DFT results

r²SCAN+rVV10 run on BaFeN in P4/nmm finished: cell volume V (Z = 2) = 117.8 Å³, volume per atom = 19.63 Å³
PBE run on La7Ir3 in P63mc finished: cell volume V = 595.4 Å³, number of formula units Z = 2
r2SCAN run on K3Na2SiP3 in P21/c finished: cell volume V = 906.8 Å³, number of atoms in the cell = 36
PBE run on SmNiCu4Al7 in Imm2 finished: cell volume V = 390.3 Å³, number of formula units Z = 2
PET-OMat-S (machine-learned potential) run on TaZr2C in Cmmm finished: cell volume V (8 atoms) = 141.0 Å³
r2SCAN run on L12 ScIr3 in Pm-3m finished: cell volume V (4 atoms) = 60.16 Å³, volume per atom = 15.04 Å³
r2SCAN run on CaBi2(O2)(PO4)2 in Fdd2 finished: cell volume V = 1720 Å³, number of atoms in the cell = 120
r2SCAN run on NiAuAl in I4mm finished: cell volume V (6 atoms) = 82.32 Å³